Computed values

Crystal & Space group & Case & Method & Remark & Result \\
\hline
hexagonal CsZnSb & P6$_3$/mmc & - & PET-MAD-S 1.6 (machine-learned potential) & without LO-TO splitting & highest-frequency Γ mode without LO–TO splitting 197 cm-1 \\
orthorhombic Rh$_2$Se$_3$ & Pbcn & p-type transport & r²SCAN+SOC & The undoped crystal's own electrons and holes change the coefficient by 10 μV/K or more up to 10²⁰ per cm³ at 300 K, up to 10²⁰ at 600 K and up to 10²¹ at 900 K, and the second set's often at heavier doping and lower temperature too. Those values, of which some even have their sign reversed, hang on the overlap, and on giving electrons and holes the same relaxation time. r2SCAN can close a real gap. HSE06 gives these bands a gap of 0.20 eV & Seebeck coefficient (1e+18 cm⁻³ doping, 900 K) -4 uV/K; Seebeck coefficient (1e+19 cm⁻³ doping, 900 K) -2 uV/K; Seebeck coefficient (1e+20 cm⁻³ doping, 900 K) 16 uV/K; Seebeck coefficient (1e+21 cm⁻³ doping, 900 K) 101 uV/K \\
tetragonal VPt$_4$ & I4/m & - & r2SCAN & - & slope of ln(magnetic moment) vs. ln(volume) 9.97; B 244 GPa \\
hexagonal Pt$_3$Rh & P6$_3$/mmc & - & r²SCAN+SOC & - & ΔE$_f$ 0.1 eV per atom \\
amorphous Sn36Al34Zn25Si5 oxide & - & - & r²SCAN+rVV10 & a learned potential made the glass & mass per unit volume 5.069 g/cm^3; modulus of elasticity 122 GPa; mean cation coordination number 4.94; average distance between bonded atoms 1.950 angstrom; energy of formation -2.26 eV per atom \\
orthorhombic FePt$_5$ & Cmmm & - & r2SCAN & - & elastic constant C$_{11}$ 336 GPa; elastic constant C$_{12}$ 211 GPa; elastic constant C$_{13}$ 215 GPa; elastic constant C$_{22}$ 339 GPa; elastic constant C$_{23}$ 209 GPa; elastic constant C$_{33}$ 336 GPa \\
monoclinic NiRh$_6$Zn & C2/m & - & r²SCAN+SOC & - & μ₀M_spin 0.19 T \\
ScSn$_2$/Ga$_2$AsSb(110) Schottky contact & - & - & r²SCAN with HSE06 band edges & this method failed its lab check & E$_c$ − E$_F$ at the interface 0.03 eV; E$_F$ − E$_v$ at the interface 0.39 eV \\
monoclinic Tl$_3$In(AsO$_4$)$_2$ & C2/m & - & r2SCAN & - & As NQCC (absolute value) 33.5 MHz; frequency of the uppermost As NQR line 18.4 MHz \\
monoclinic Cu$_2$VO$_3$(AsO$_4$) & Cm & - & r²SCAN+U with independent particles and r²SCAN+U's gap, at 589 nm & - & Δn at 589 nm (for hν < direct E$_g$) 0.195; refractive index at 589 nm (for photon energies below the direct gap) 2.37 \\
Co$_2$Si(100) on ZrS(001) & - & - & r²SCAN+rVV10 & - & separation work 3.48 J/m2; minimum interfacial distance 2.25 angstrom; Φ(film) − Φ(substrate) 1.12 eV \\
KYGeS4 & P21 & - & Boltzmann equation in r²SCAN & - & fractional contribution of intermode tunnelling to κ$_{ph}$ at T = 300 K from the phonon Boltzmann equation in r2SCAN 16.57 %; ratio of largest to smallest principal lattice thermal conductivity at 300 K from the phonon Boltzmann equation at the r²SCAN level 3.15; minimum over directions of the r2SCAN lattice thermal conductivity (LTC) at 300 K 0.423 W m-1 K-1; average phonon broadening relative to mode frequency at 300 K from the BTE with the r2SCAN functional 3.30 %; isotropic average of the lattice thermal conductivity tensor at 300 K (Boltzmann transport, r2SCAN meta-GGA) 0.97 W m-1 K-1 \\
orthorhombic MnGaSe$_3$ & Pnma & temp. 300 K & r2SCAN & - & median group velocity of heat-carrying phonons along the direction of highest thermal conductivity 1.6 km s⁻¹; τ$_{median}$ of heat carriers along the axis of largest κ 7.9 ps \\
cubic CuAlCr$_4$Te$_8$ & F$\bar{4}$3m & neutral Al-site vacancy ($\mathrm{V_{Al}}$), aluminum-rich environment & r²SCAN+rVV10 & - & defect formation enthalpy ΔH$_f$ 1.6 eV \\
tetragonal Ca$_2$YSc & P4mm & - & r2SCAN & - & real relative permittivity (n² − k²) at 633 nm -9.8; imaginary part of the dielectric function at 633 nm 11 \\
Sr2FeTaO6 & P4/mmm & - & PBEsol+DMFT & - & maximum PM-phase persistent d-shell moment 4.597 Bohr magnetons; maximum short-time (τ = 0) d-shell moment 4.637 Bohr magnetons \\
tetragonal BiCu$_3$S$_4$ & I$\bar{4}$2m & - & r2SCAN & - & ΔE$_f$ -0.3 eV per atom \\
trigonal KEu(SO$_4$)$_2$ & P$\bar{3}$m1 & - & r2SCAN & - & effective mass of electrons 8.00 m0 \\
triclinic CuMoF$_6$ & P$\bar{1}$ & - & r²SCAN+U & - & elastic constant C$_{24}$ -5.1 GPa; elastic constant C$_{25}$ 4.6 GPa; elastic constant C$_{26}$ -0.4 GPa; elastic constant C$_{34}$ 12.9 GPa; elastic constant C$_{35}$ -9.3 GPa; elastic constant C$_{36}$ -8.2 GPa \\
Ruddlesden–Popper BaLa$_2$In$_2$O$_7$ & - & O-site vacancy ($\mathrm{V_{O}}$), 8j, frac. coords. 0.31 0.31 0.29 & r²SCAN with HSE06 band edges & further charges may be stable & 300 K emission peak width (FWHM) for capture of a VBM hole by the +1 charge state 0.55 eV \\
tetragonal MgIn$_2$GeN$_4$ & I$\bar{4}$2m & - & r²SCAN+rVV10 & - & largest eigenvalue of κ$_{lat}$ (r2SCAN, phonon BTE, T = 300 K) 65.85 W m-1 K-1 \\
rhombohedral WSb$_3$(PO$_4$)$_6$ & R3 & - & r²SCAN+U & - & in-plane electron effective mass m*$_{ab}$ 2.7 m0; effective electron mass in the c direction 2.5 m0 \\
Sn3GeO8 & Immm & -2.4% biaxial strain in the (001) plane & r2SCAN & - & median optical excitation energy 10.60 eV; mean in-plane stress (negative in compression) -16.37 GPa \\
hexagonal tungsten(IV) selenide (WSe$_2$) & P$\bar{6}$m2 & - & r²SCAN+SOC & The undoped crystal's own electrons and holes change the coefficient by 10 μV/K or more up to 10¹⁸ per cm³ at 900 K, and the second set's often at heavier doping and lower temperature too. Those values hang on the gap, and on giving electrons and holes the same relaxation time. r2SCAN usually makes a gap too narrow. HSE06 gives these bands a gap of 1.46 eV & intrinsic S at 600 K -190 uV/K; intrinsic S at 900 K -116 uV/K \\